CoGe2(111)/Na2Se(111) junction; r2SCAN+rVV10 (remark: this method failed a lab check: work of separation); work of separation W_sep: 0.545 J m⁻²
Pnma LaFeO3(110) on P42/mnm TiO2(101); r2SCAN+rVV10; work of separation W_sep: 1.88 J m⁻²; shortest distance across the interface: 1.81 Å; interface dipole potential: -1.77 eV
Pbca ZnSb(100) on Pnma Sb2S3(101); r2SCAN+rVV10; work of separation W_sep: 0.22 J m⁻²; shortest distance across the interface: 2.40 Å; interface dipole potential: 0.18 eV
AlB2(0001)/LaSb(100) junction; r2SCAN+rVV10; work of separation W_sep: 1.61 J m⁻²; shortest distance across the interface: 2.41 Å; work function of AlB2 minus that of LaSb: 2.09 eV
RbI(100)/rhombohedral Ga2O3(01-12) junction; r2SCAN+rVV10; work of separation W_sep: 0.57 J m⁻²; shortest distance across the interface: 2.84 Å; interface dipole potential: -1.21 eV
SrTiO3(100)/Ta2O5(110) junction; r2SCAN+rVV10; work of separation W_sep: 1.57 J m⁻²; shortest distance across the interface: 1.85 Å; interface dipole potential: -0.16 eV
Sn(110)/CoSn2(101) junction; r2SCAN+rVV10; work of separation W_sep: 1.54 J m⁻²; shortest distance across the interface: 2.53 Å; work function of Sn minus that of CoSn2: 0.147 eV
Ibam SiSe2(110) on I-42m Cu2CdSnS4(001); r2SCAN+rVV10; work of separation W_sep: 0.24 J m⁻²; shortest distance across the interface: 2.74 Å; interface dipole potential: -0.88 eV